* Br1 In5 S5 (Pmn2₁, #31): r²SCAN vibrational entropy (50 K) 73 J/(mol K), vibrational entropy (100 K) 169 J/(mol K), vibrational entropy (200 K) 317 J/(mol K), vibrational entropy (298 K) 417 J/(mol K), vibrational entropy (600 K) 602 J/(mol K), vibrational entropy (1000 K) 740 J/(mol K)
* Rh1 Si1 Zr1 (Pnma, #62): PBEsol lowest optical phonon at the zone centre (negative if imaginary) 124.8 cm⁻¹, mean linear thermal expansion coefficient at 300 K 7.292 10⁻⁶/K, mean Grüneisen parameter at 300 K 1.761, heat capacity at constant pressure at 300 K 69.57 J/(mol K), entropy at 298.15 K 83.49 J/(mol K)
* Al1 La3 Ni1 S7 (P6₃, #173): r²SCAN vibrational entropy (50 K) 37 J/(mol K), vibrational entropy (100 K) 119 J/(mol K), vibrational entropy (200 K) 265 J/(mol K), vibrational entropy (298 K) 370 J/(mol K), vibrational entropy (600 K) 569 J/(mol K), vibrational entropy (1000 K) 719 J/(mol K)
* rock-salt ScN (Fm3̄m, #225): PET-OMAD-S (machine-learned potential) mean linear thermal expansion coefficient at 300 K 7.887 10⁻⁶/K, mean Grüneisen parameter at 300 K 1.648, heat capacity at constant pressure at 300 K 37.78 J/(mol K), entropy at 298.15 K 29.48 J/(mol K); vs expt.: linear thermal expansion coefficient 8.4 10⁻⁶/K (face-centred cubic, 293 to 1343 K), heat capacity 37.1 J/(mol K) (298.15 K), standard entropy 30 J/(mol K)
* Ge8 Pd21 (I4₁/a, #88): r²SCAN isochoric heat capacity (50 K) 267 J/(mol K), isochoric heat capacity (100 K) 516 J/(mol K), isochoric heat capacity (200 K) 658 J/(mol K), isochoric heat capacity (298 K) 693 J/(mol K), isochoric heat capacity (600 K) 716 J/(mol K), isochoric heat capacity (1000 K) 719 J/(mol K)
* Ru1 Sn2 Ti6 (P6̄2m, #189): r²SCAN energy above hull 104 meV/atom, cohesive energy 4.91 eV/atom, states at Fermi level 0.99 per eV per atom, unenhanced Sommerfeld coefficient 20.97 mJ/(mol K²), density 6.46 g/cm³, formation energy with spin-orbit coupling -0.363 eV/atom
* Pt3 Rh1 Sr2 Zn4 (P4̄m2, #115): r²SCAN energy above hull 22 meV/atom, cohesive energy 3.88 eV/atom, states at Fermi level 0.29 per eV per atom, unenhanced Sommerfeld coefficient 6.9 mJ/(mol K²), density 9.69 g/cm³, formation energy with spin-orbit coupling -0.660 eV/atom
* Ba2 Br1 H1 O1 (P3m1, #156): r2SCAN+rVV10 vibrational entropy (50 K) 27.0 J/(mol K), vibrational entropy (100 K) 68.0 J/(mol K), vibrational entropy (200 K) 126.0 J/(mol K), vibrational entropy (298 K) 164.5 J/(mol K), vibrational entropy (600 K) 242.0 J/(mol K), vibrational entropy (1000 K) 302.5 J/(mol K)
* Cu1 Ru1 Zn4 (C2/m, #12): r²SCAN energy above hull 55 meV/atom, cohesive energy 2.78 eV/atom, states at Fermi level 0.25 per eV per atom, unenhanced Sommerfeld coefficient 3.54 mJ/(mol K²), density 8.93 g/cm³
* B2 C6 Ca1 (Fmm2, #42): r²SCAN isochoric heat capacity (50 K) 11.7 J/(mol K), isochoric heat capacity (100 K) 29.7 J/(mol K), isochoric heat capacity (200 K) 65.7 J/(mol K), isochoric heat capacity (298 K) 98.1 J/(mol K), isochoric heat capacity (600 K) 165.6 J/(mol K), isochoric heat capacity (1000 K) 198.9 J/(mol K)
* Ag2 Mg1 Te2 (P3̄m1, #164): PBEsol entropy at 298.15 K 229.20 J/(mol K)
* Mn2 O6 Sn1 Zn1 (R3, #146): r2SCAN+U vibrational entropy (50 K) 9 J/(mol K), vibrational entropy (100 K) 41 J/(mol K), vibrational entropy (200 K) 118 J/(mol K), vibrational entropy (298 K) 187 J/(mol K), vibrational entropy (600 K) 339 J/(mol K), vibrational entropy (1000 K) 461 J/(mol K)
* amorphous C77Si17N6 at 2.705 g/cm³: r2SCAN+rVV10 (remark: a learned potential made the glass; the alloy has partly unmixed) vibrational entropy at 300 K 0.872 k_B per atom, zero-point energy 142 meV/atom
* VB3 (C2/m): r2SCAN, harmonic vibrational entropy at 298 K by r2SCAN 34.4 J/(mol K), highest phonon at Γ without the LO shift by r2SCAN 903 cm⁻¹, most imaginary phonon (negative, or 0 if there is none) by r2SCAN 0 cm⁻¹, lowest optical phonon at Γ (negative if imaginary) by r2SCAN 331 cm⁻¹, mean phonon frequency by r2SCAN 563 cm⁻¹, zero-point energy by r2SCAN 104.8 meV per atom
* Co12 Ta1 Ti3 (Immm, #71), under 4.5 GPa: PBEsol+DMFT electronic heat capacity coefficient γ 120.45 mJ/(mol K²)
* H2 Hf2 Pd1 (I4/mmm, #139): r²SCAN energy above hull 51 meV/atom, cohesive energy 4.85 eV/atom, states at Fermi level 0.71 per eV per atom, unenhanced Sommerfeld coefficient 8.35 mJ/(mol K²), density 12.4 g/cm³, formation energy with spin-orbit coupling -0.554 eV/atom